DFT (PBEsol) run on Re5Ga (Cmmm, orthorhombic) (remark: without LO-TO splitting) finished: ω_max(Γ) = 212 cm-1
HSE06+D3 run on C6H10O6 (C2, monoclinic) finished: calculated lowest direct band-gap energy E_dir = 6.171 eV
DFT (r2SCAN) run on Ba2YVO6 (Fm-3m, cubic) finished: barium phonon band centre = 97 cm-1, yttrium phonon band centre = 199 cm-1, vanadium phonon band centre = 295 cm-1, oxygen phonon band centre = 361 cm-1
optB88-vdW run on D03 WTa3 (Fm-3m, cubic) finished: volume = 17.5 A^3/atom
HISS run on Mg3Y2Co2 (Cmmm, orthorhombic), (100) surface, 3.7 Å thick film finished: net magnetization = 0.37 Bohr magnetons per atom
DFT (r2SCAN) run on SrAuZn2Ga (Imm2, orthorhombic) finished: Zn–Ga nearest-neighbor distance = 2.55 angstrom, Au–Ga nearest-neighbor distance = 2.59 angstrom, Sr–Au nearest-neighbor distance = 3.40 angstrom
r2SCAN shifted to the HSE06 gap run on rhombohedral perovskite LaCuO3 finished: calculated absorption edge offset above Eg = 0.61 eV, E_onset (direct absorption, α = 10/μm) = 2.40 eV, optical absorption coefficient for vertical transitions at a wavelength of 589 nm = 0.00 per μm, ideal solar cell efficiency for a 0.5 μm thick absorber with direct absorption only = 10.6 %
DFT (r2SCAN) run on Mg14CuGa (P-6m2) finished: intraband plasma frequency = 5.07 eV, root-mean-square Fermi velocity = 8.06 ×10⁵ m/s, figure of merit ρ0λ = 16.6 ×10⁻¹⁶ Ω m², lowest plasma frequency ωp = 5.03 eV, maximum plasma energy ħω_p = 5.14 eV, ρ × λ (best axis) = 16.5 ×10⁻¹⁶ Ω m²
DFT (r2SCAN) run on TbBe13 (Fm-3c, cubic) finished: intraband plasma frequency = 4.22 eV, root-mean-square Fermi velocity = 6.07 ×10⁵ m/s, figure of merit ρ0λ = 17.7 ×10⁻¹⁶ Ω m²
DFT (r2SCAN) run on GaAl2NP2 (P3m1), -1% biaxial strain in the (0001) plane finished: lowest optical phonon frequency at Γ (imaginary shown as negative) = 84.19 cm-1
DFT (r2SCAN) run on La3Rh2Al4 (C2/m, monoclinic) finished: ρ × λ (worst axis) = 29.5 ×10⁻¹⁶ Ω m²
hybrid DFT (HSE06) run on Nb2TaAu2 (I4/mmm) finished: mean density of states in a window of roughly ±0.2 eV centred on EF = 0.512 states/eV per atom, Hill shear modulus = 71.58 GPa, aggregate Young's modulus Y (VRH) = 191.6 GPa, single-crystal elastic constant C11 = 268.7 GPa, single-crystal elastic constant C12 = 183.2 GPa, single-crystal elastic constant C13 = 145.7 GPa
r2SCAN+rVV10 shifted to the HSE06 gap run on FrAs4O6I (P6/mmm, hexagonal) finished: index of refraction at 589 nm for light polarized perpendicular to the c-axis = 2.15, real part of the refractive index for E ∥ c at 589 nm = 1.99
hybrid DFT (HSE06) run on mullite-type SmMn2O5 (remark: 4f levels left out) finished: calculated minimum vertical gap between the valence and conduction bands = 3.13 eV
DFT (r2SCAN) run on brookite TiO2 (Pbca), neutral O vacancy, site 8c at 0.18 0.51 0.35, O-rich finished: defect formation energy without geometry optimisation = 5.80 eV, total magnetic moment change ΔM = 0.0 μB
r2SCAN for the defects, against the other code's G0W0 band edges run on AgSeCN (R3m, rhombohedral) finished: n-type doping limit below the G0W0 CBM = 2.39 eV